First-principles data

Crystal  Symmetry  Functional  Bulk modulus [GPa]
PbAlO(BO3)  Pnma  SCAN  92